Q: What does r2SCAN meta-GGA give for BaSrRh4Sn2 (P-6m2)?
A: The volume-normalized absorption cross section of a small nanosphere in water (400–700 nm) is 19 μm²/μm³ and the volume-normalized absorption cross section of a small nanosphere in water (700–1350 nm) is 5.5 μm²/μm³.

Task: estimate the r2SCAN meta-GGA result for Hf$_{6}$Ir$_{5}$V (Cmmm).
Answer: first-neighbor distance r(Hf–Ir) 2.81 Å and first-neighbor distance r(Hf–V) 2.81 Å

Task: estimate the r2SCAN meta-GGA result for Co$_{4}$Ge$_{4}$Sc$_{2}$Zr (Immm).
Answer: average Bader volume per Sc atom 10.6 Å^3, average Bader volume per Zr atom 14.8 Å^3, average Bader volume per Co atom 13.6 Å^3 and average Bader volume per Ge atom 18.9 Å^3

Q: What does r2SCAN meta-GGA give for Cu$_{2}$MgO$_{4}$ (Cmcm)?
A: The maximum spin moment within an atomic sphere is 0.87 Bohr magnetons and the total energy of the lowest non-AM ordering minus that of the lowest AM ordering is -180 meV per magnetic atom.

Task: estimate the DFT (PBEsol) result for Mg$_{6}$NSi$_{2}$ (Fm$\bar{3}$m).
Answer: V/N 17 Å3/atom

Q: What does MS2 give for HfO$_{8}$Ta$_{2}$V (C222) (external pressure of 3 GPa)?
A: The magnetic moment per atom is 0.2 Bohr magnetons per atom.

Task: estimate the r2SCAN+SOC result for Ni$_{6}$PdV (P4/mmm).
Answer: magnetic anisotropy energy density -0.17 MJ/m³, magnetic anisotropy energy (MAE) -0.014 meV per magnetic atom and spin-only saturation magnetization μ₀M_s 0.15 T

Q: What does r2SCAN meta-GGA give for the (0001) HLi$_{4}$ surface (R$\bar{3}$m)?
A: The surface energy is 0.7 J/m².

Task: estimate the HSE06 hybrid DFT result for strontium orthogermanate (P2$_{1}$/c).
Answer: calculated min. direct gap 5.52 eV

Q: What does r2SCAN+rVV10 give for potassium ytterbium diselenide (R$\bar{3}$m)?
A: The ρλ product along the least favorable axis is 740 ×10⁻¹⁶ Ω m².

Task: estimate the r2SCAN+U result for Co$_{4}$LaO$_{12}$Sr$_{3}$ (Pm).
Answer: Néel temperature 4.9 K, magnetic ordering temperature in the mean-field approximation 22 K and θ$_{CW}$ 3.9 K

Q: What does r2SCAN meta-GGA give for the (0 1 0) Ba$_{2}$O$_{7}$SrTi$_{2}$ surface (Fmm2)?
A: The valence band maximum below the vacuum level is 3.4 eV.

Task: estimate the HSE06 hybrid DFT result for As$_{3}$La$_{4}$S (P2/c).
Answer: calculated energy band gap 0.0 eV

Task: estimate the r2SCAN+rVV10 result for inverse perovskite GeOSr$_{3}$ (Pnma) (300 K).
Answer: lattice thermal conductivity 2.0 W m⁻¹ K⁻¹, κ$_{L}$ (isotopically pure) 2.0 W m⁻¹ K⁻¹, κ$_{L}$ at 100 nm grain size 1.6 W m⁻¹ K⁻¹, phonon thermal diffusivity 1.3 mm²/s, isochoric heat capacity Cv 1.54 MJ/(m³ K) and specific-heat-weighted anharmonic phonon linewidth in percent of frequency 2.7

Q: What does r2SCAN meta-GGA give for ZnGeAs2 (P-4m2) (temperature: 300) (remark: without scattering by electrons)?
A: The lattice contribution to the thermal conductivity at 300 K, maximized over direction (Boltzmann equation, r2SCAN functional) is 27.66 W m⁻¹ K⁻¹, the isotopically pure average lattice thermal conductivity at 300 K (r2SCAN, BTE) is 26.85 W m⁻¹ K⁻¹, the lattice thermal conductivity along the a axis at 300 K from the Boltzmann transport equation with r2SCAN is 27.66 W m⁻¹ K⁻¹, the lattice thermal cond. κ$_{latt}$ ∥ b (T = 300 K, r2SCAN, Boltzmann eq.) is 27.66 W m⁻¹ K⁻¹ and the lattice thermal conductivity along the c axis at 300 K (BTE, r2SCAN) is 21.92 W m⁻¹ K⁻¹.
Measurements on ZnGeAs2 (I-42d) find a thermal conductivity of 11.3 W/(m K) (298 K) and a thermal conductivity of 0.11 W/(cm K) (300 K).

Task: estimate the r2SCAN shifted to the HSE06 gap result for Ag$_{2}$F$_{5}$ (C2/m).
Answer: static refractive index n(0) 2.61, high-frequency dielectric constant 6.79, n at 589 nm 3.80, optical anisotropy Δn in the long-wavelength limit 0.967, Δn at 589 nm 1.964 and energy at which direct absorption first reaches 1 per micrometre 1.77 eV

Q: What does r2SCAN+rVV10 give for the cubic lanthanum aluminate (110)/RbHgF$_{3}$(110) interface?
A: The work per unit area to separate the interface into two free surfaces is 1.84 J/m², the minimum interfacial distance is 1.85 Å and the interface dipole Δ is 1.18 eV.

Task: estimate the RPA+ on r2SCAN's orbitals result for vanadium hopping between interstitial positions in zinc telluride (charge state +2, unpaired electrons: 3) (remark: The search reached its limit of time before it had tried every likely hop, so a lower path is likelier than usual; this method missed its lab check).
Answer: migration energy for three-dimensional diffusion 1.45 eV

Task: estimate the r2SCAN+SOC result for holes in Li5NBr2 (Immm) (remark: The holes are so heavy that they may hop rather than move in bands, which the calculation assumes).
Answer: peak τ-scaled power factor σS²/τ at 300 K 17 ×10¹⁰ W/(m K² s), peak τ-scaled power factor σS²/τ at 600 K 21 ×10¹⁰ W/(m K² s) and peak τ-scaled power factor σS²/τ at 900 K 21 ×10¹⁰ W/(m K² s)

Q: What does r2SCAN meta-GGA give for the Sr 3d core level of Sr2Cu2O5 (Pbam) (reference: strontium, in space group 225)?
A: The Fermi-referenced E$_{B}$ is 130.53 eV, the core-level shift is -3.67 eV, the core-level binding energy shift due to initial-state effects is -4.79 eV and the screening correction to the initial-state core-level shift is 1.11 eV.

Q: What does r2SCAN meta-GGA give for CaYNi2P2 (P-3m1)?
A: The average imaginary part of the interband relative permittivity (800–2500 nm) is 25.

Q: What does DFT (PBEsol) give for alpha-tantalum hemicarbide ([11$\bar{2}$0], [1$\bar{1}$00] shear strain component = +2.4%) (remark: without LO-TO splitting)?
A: The highest phonon wavenumber at q = 0 (without LO–TO splitting) is 685 cm-1.

Task: estimate the r2SCAN meta-GGA result for PZnZr$_{2}$ (Amm2).
Answer: Zr 4d electron count per atom (filled states) 3.3, Zr 4d-band center vs. E$_{F}$ (occupied states) -2.04 eV, Zn 3d electron count per atom (filled states) 9.9, Zn 3d-band center vs. E$_{F}$ (occupied states) -7.70 eV, P 3p electron count per atom (filled states) 3.9 and P 3p-band center vs. E$_{F}$ (occupied states) -4.32 eV

Q: What does r2SCAN+rVV10 give for Ba2In5P5 (Pnma)?
A: The elastic stiffness constant C$_{44}$ is 36.1 GPa, the elastic stiffness constant C$_{55}$ is 24.7 GPa and the elastic stiffness constant C$_{66}$ is 33.8 GPa.

Task: estimate the r2SCAN with HSE06 band edges result for an oxygen-site vacancy ($\mathrm{V_{O}}$) in triclinic magnesium pyroborate (site multiplicity 2, Wyckoff letter i, coordinates 0.06, 0.86, 0.3).
Answer: E(+2/0) - E$_{VBM}$ 3.02 eV, E$_{CBM}$ - E(+2/0) 4.15 eV, E(0/-1) - E$_{VBM}$ 5.81 eV, E$_{CBM}$ - E(0/-1) 1.37 eV, E(-1/-2) - E$_{VBM}$ 6.22 eV and E$_{CBM}$ - E(-1/-2) 0.96 eV

Task: estimate the r2SCAN meta-GGA result for SSn$_{3}$Zr$_{5}$ (P6$_{3}$/mcm).
Answer: ε″ (interband, 0.5 eV) 56, ε″ (interband, 0.75 eV) 42, ε″ (interband, 1 eV) 27, ε″ (interband, 1.25 eV) 20, ε″ (interband, 1.5 eV) 21 and ε″ (interband, 2 eV) 19

Task: estimate the r2SCAN+rVV10 result for Cs$_{2}$HfLi$_{2}$Te$_{4}$ (C222).
Answer: electron effective mass along a 0.70 m0, m$_{e}$* along c 0.92 m0 and electron effective mass along b 2.0 m0

Task: estimate the r2SCAN meta-GGA result for Au$_{2}$Mg$_{3}$Pd$_{2}$ (C2/m).
Answer: N_4d(E$_{F}$) of Pd in states/(eV·Pd atom) 0.20 and N_5d(E$_{F}$) of Au in states/(eV·Au atom) 0.053

Task: estimate the r2SCAN meta-GGA result for Mo$_{4}$Si$_{3}$V (I4/mcm).
Answer: magnitude of the Mo quadrupole coupling constant 1.79 MHz and highest pure quadrupole resonance frequency of molybdenum 0.488 MHz

Q: What does HSE06+SOC give for Rb$_{2}$Te$_{5}$ (C2/m)?
A: The intrinsic charge-carrier density (n$_{i}$, 600 K) is 3.2e+16 per cm³ and the intrinsic charge-carrier density (n$_{i}$, 900 K) is 8.3e+17 per cm³.

Task: estimate the r2SCAN meta-GGA result for L12 Ni$_{3}$Sn (Pm$\bar{3}$m).
Answer: bulk modulus B 187 GPa

Task: estimate the r2SCAN+rVV10 result for C$_{11}$H$_{17}$N$_{5}$O (P$\bar{1}$).
Answer: energy above the ground-state hull 177 meV atom⁻¹, E$_{coh}$ 4.58 eV per atom and density 1.42 g/cm³